DFT results

* orthorhombic ZnCoO<sub>2</sub> (Pmn2<sub>1</sub>): r²SCAN+U largest atomic moment 2.47 μB, magnetisation 0.00 T, lead of parallel spins over the best other order -28 meV per magnetic atom
* monoclinic ThFeC<sub>2</sub> (Cc): r²SCAN largest atomic moment 1.27 μB, magnetisation 0.00 T, lead of parallel spins over the best other order -83.7 meV per magnetic atom
* orthorhombic YMoO<sub>3</sub> (Pnma): r²SCAN+U+rVV10 largest atomic moment 1.66 μB, magnetisation 0.00 T, lead of parallel spins over the best other order -64 meV per magnetic atom
* orthorhombic La<sub>4</sub>Zn<sub>5</sub>P (Pmmn): r²SCAN (remark: the magnetic order is undecided) largest atomic moment 0.21 μB, magnetisation 0.09 T, size of the spin polarisation at Fermi level 14 %
* ReO3 (P6/mmm): r²SCAN (remark: the magnetic order is undecided) largest atomic moment 0.15 μB, magnetisation 0.07 T, size of the spin polarisation at Fermi level 67 %, lead of parallel spins over the best other order -1 meV per magnetic atom
* monoclinic Cu<sub>2</sub>NiSiO<sub>5</sub> (C2/c): r²SCAN+U largest atomic moment 1.69 μB, magnetisation 0.00 T, lead of parallel spins over the best other order -38 meV per magnetic atom
* tetragonal CdMn<sub>4</sub>S<sub>5</sub> (I4/m): r²SCAN largest atomic moment 4.32 μB, magnetisation 0.00 T, lead of parallel spins over the best other order -87 meV per magnetic atom
* monoclinic V<sub>2</sub>MoO<sub>5</sub> (Cc): r²SCAN+U (remark: the magnetic order is undecided) largest atomic moment 1.46 μB, magnetisation 0.27 T, lead of parallel spins over the best other order -7 meV per magnetic atom
* trigonal MgNpTiO<sub>6</sub> (P-31c): r²SCAN largest atomic moment 1.04 μB, magnetisation 0.00 T, lead of parallel spins over the best other order -1.6 meV per magnetic atom
* Ca16AuTi15O48 (P1): r²SCANh (remark: the magnetic order is undecided) largest atomic moment 0.37 μB, magnetisation 0.01 T
* orthorhombic ZrSb (Cmcm): r²SCAN (remark: the magnetic order is undecided) largest atomic moment 0.08 μB, magnetisation 0.03 T, size of the spin polarisation at Fermi level 29 %, lead of parallel spins over the best other order 0.0 meV per magnetic atom
* Ba4CoS5 (P21/c): r²SCAN largest atomic moment 2.05 μB, magnetisation 0.00 T, lead of parallel spins over the best other order -185 meV per magnetic atom